Task: estimate the r2SCAN result for NaSr3RhO6 (R-3c).
Answer: volume scaling exponent of the magnetic moment 0.08 and bulk modulus under hydrostatic loading 103 GPa

Task: estimate the r2SCAN result for Fe3CuN (Pm-3m).
Answer: volume scaling exponent of the magnetic moment 0.53 and bulk modulus under hydrostatic loading 196 GPa

Q: What does r2SCAN give for Sr2PtInO6 (P21/c)?
A: The volume scaling exponent of the magnetic moment is 0.38 and the bulk modulus under hydrostatic loading is 155 GPa.

Task: estimate the r2SCAN result for Mn2PtGe (P4/mmm).
Answer: volume scaling exponent of the magnetic moment 0.57 and bulk modulus under hydrostatic loading 131 GPa

Task: estimate the r2SCAN result for BaCoGa2 (Cmcm).
Answer: volume scaling exponent of the magnetic moment 0.86 and bulk modulus under hydrostatic loading 46.1 GPa

Task: estimate the r2SCAN result for Ta5VW2 (I4/mmm).
Answer: volume scaling exponent of the magnetic moment 3.61 and bulk modulus under hydrostatic loading 210 GPa

Q: What does r2SCAN give for Ca5Ga2Ge (I4/mcm)?
A: The volume scaling exponent of the magnetic moment is -1.58 and the bulk modulus under hydrostatic loading is 35.2 GPa.

Q: What does r²SCAN+U give for MgCrF5 (P21/c)?
A: The volume scaling exponent of the magnetic moment is 0.01 and the bulk modulus under hydrostatic loading is 51.0 GPa.

Q: What does r2SCAN give for PdPt2F9 (C2)?
A: The volume scaling exponent of the magnetic moment is 2.25 and the bulk modulus under hydrostatic loading is 20.0 GPa.

Q: What does r2SCAN give for TiTa2S4 (C2/m)?
A: The volume scaling exponent of the magnetic moment is 1.36 and the bulk modulus under hydrostatic loading is 109 GPa.

Q: What does r2SCAN give for MnFeAl (I4mm)?
A: The volume scaling exponent of the magnetic moment is 0.82 and the bulk modulus under hydrostatic loading is 107 GPa.

Q: What does r2SCAN give for Fe2Al9 (P21/c)?
A: The volume scaling exponent of the magnetic moment is 5.82 and the bulk modulus under hydrostatic loading is 99.7 GPa.